First-principles data

Within r2SCAN, YTiMnGe2 in I-4m2 is found to have an E_form of -0.69 eV atom⁻¹.
Within r2SCAN, CrB4 in Immm is found to have an E_form of -0.26 eV atom⁻¹.
La3Ni in Pnma was studied in revPBE+D3, where its E_form equals -0.14 eV atom⁻¹. When La3Ni (Pnma) is measured, the formation enthalpy is -52.1 kJ/mol.
Within SCAN+rVV10, GeBiSe3 in P-31m is found to have an E_form of -0.30 eV atom⁻¹.